{"compound": "Ba6AmCl2F12", "space_group": "No. 174", "method": "r²SCAN", "unit-cell volume (Z = 1) [Å³]": 399.8}
{"compound": "Al6Ge5", "space_group": "No. 167", "method": "r²SCAN", "unit-cell volume (hexagonal axes, 66 atoms) [Å³]": 1326, "volume per atom [Å³]": 20.09}
{"compound": "CsTe", "space_group": "No. 71", "method": "r²SCAN", "unit-cell volume [Å³]": 474.6, "number of atoms in the cell": 8}
{"compound": "NiCuGaAl", "space_group": "No. 216", "method": "r2SCAN+rVV10", "unit-cell volume [Å³]": 195.4, "number of formula units Z": 4}
{"compound": "Hf5Ge2Si2", "space_group": "Cmce", "method": "r²SCAN", "unit-cell volume [Å³]": 666.0, "number of atoms in the cell": 36}
{"compound": "TaVCo2Sb2", "space_group": "No. 115", "method": "optB86b-vdW", "unit-cell volume [Å³]": 102.1, "number of atoms in the cell": 6}
{"compound": "half-Heusler GdPdBi", "method": "PBE", "unit-cell volume [Å³]": 311.5, "number of atoms in the cell": 12}
{"compound": "fluorite-type NiSi2", "method": "RPBE", "unit-cell volume [Å³]": 165.6, "number of atoms in the cell": 12}